At the DFT-r2SCAN level, CaZrSe3 [R-3] shows a unit-cell volume (hexagonal axes, Z = 6) of 820.5 Å³.
According to DFT-r2SCAN, MgRhB [P6222] has a unit-cell volume (18 atoms) of 223.4 Å³.
At the DFT-r2SCAN level, GdMoC2 [Pnma] shows a unit-cell volume (16 atoms) of 212.3 Å³.
According to PET-OMat-S (machine-learned potential), BaCaAg2Bi2 [C2/m] has a unit-cell volume of 366.2 Å³, a number of formula units Z of 2 and a volume per atom of 30.52 Å³.
According to DFT-r2SCAN, TiTa3V3Cr5 [Pm] has a unit-cell volume of 168.4 Å³ and a number of formula units Z of 1.
According to DFT-r2SCAN, ThMo6As2Te6 [R-3] has a unit-cell volume (hexagonal axes, Z = 3) of 1068 Å³ and a volume per atom of 23.74 Å³.
According to DFT-r2SCAN, Hf2AlC [C2/m] has a unit-cell volume (8 atoms) of 132.2 Å³ and a volume per atom of 16.52 Å³.
According to r2SCAN+rVV10, Ba2CeThAs4 [Imma] has a unit-cell volume (32 atoms) of 997.8 Å³ and a volume per atom of 31.18 Å³.
At the DFT-PBEsol level, Ca2CdAl7 [P4mm] shows a unit-cell volume of 209.3 Å³ and a number of formula units Z of 1.
At the DFT-r2SCAN level, Li2AgIn [F-43m] shows a unit-cell volume (16 atoms) of 279.0 Å³.
At the DFT-r2SCAN level, hydroxyl topaz (Al2SiO4(OH)2) [Pna21] shows a unit-cell volume (Z = 4) of 354.6 Å³.
At the DFT-PBEsol level, LiYO2 [P4/nmm] shows a unit-cell volume (Z = 2) of 97.49 Å³ and a volume per atom of 12.19 Å³.
According to SCAN+rVV10, ordered InSb0.25As0.75 [Pm-3m] has a unit-cell volume (8 atoms) of 191.5 Å³.
According to DFT-r2SCAN, Sm3GaS6 [Cmc21] has a unit-cell volume (40 atoms) of 964.0 Å³.
At the DFT-r2SCAN level, Na2HgO2 [I4/mmm] shows a unit-cell volume (Z = 2) of 152.6 Å³.
At the r2SCAN+rVV10 level, BeAl2Ge2As4 [R-3m] shows a unit-cell volume (hexagonal axes, 27 atoms) of 564.0 Å³.
At the PBE+U level, SrVF6 [Cmme] shows a unit-cell volume (Z = 4) of 415.0 Å³.
At the DFT-HSE06 level, TiW2Ru [Immm] shows a unit-cell volume of 121.0 Å³, a number of atoms in the cell of 8 and a volume per atom of 15.12 Å³.
According to DFT-PBEsol, Pt6S7O [R32] has a unit-cell volume (hexagonal axes, 42 atoms) of 769.6 Å³.
According to r2SCAN+rVV10, Cs3PaPu2Se6 [C2/m] has a unit-cell volume (24 atoms) of 810.5 Å³ and a volume per atom of 33.77 Å³.
According to DFT-PBEsol, KZrS2 [R-3m] has a unit-cell volume (hexagonal axes) of 260.7 Å³, a number of atoms in the cell of 12 and a volume per atom of 21.72 Å³.
At the DFT (LDA) level, Ti2CN [P-3m1] shows a unit-cell volume of 114.0 Å³, a number of formula units Z of 3 and a volume per atom of 9.498 Å³.
At the SevenNet-l3i5 (machine-learned potential) level, Ru2Co2CuAl5 [P4/mmm] shows a unit-cell volume of 127.7 Å³ and a number of atoms in the cell of 10.
According to rMS-RPBEl, RuRh3Al4 [P4/mmm] has a unit-cell volume (Z = 1) of 106.6 Å³.
At the DFT-r2SCAN level, RuIn3 [P42/mnm] shows a unit-cell volume of 360.3 Å³ and a number of formula units Z of 4.
At the SevenNet-0 (machine-learned potential) level, B2 NiMn [Pm-3m] shows a unit-cell volume (Z = 1) of 24.80 Å³ and a volume per atom of 12.40 Å³.
According to DFT-PBEsol, RbNaMgF4 [P4/mmm] has a unit-cell volume (7 atoms) of 118.0 Å³.
At the TPSS level, merenskyite (PdTe2) shows a unit-cell volume (3 atoms) of 74.88 Å³.
According to DFT-PBEsol, D022 TaGa3 has a unit-cell volume (Z = 2) of 124.5 Å³.
According to DFT-PBEsol, ordered PbTe0.75Se0.25 [Pm-3m] has a unit-cell volume of 257.4 Å³ and a number of atoms in the cell of 8.
According to DFT-r2SCAN, Mo5Ge3 [I4/mcm] has a unit-cell volume (32 atoms) of 480.8 Å³.
At the DFT (LDA) level, CaGa6 [Pm-3m] shows a unit-cell volume of 199.8 Å³ and a number of formula units Z of 1.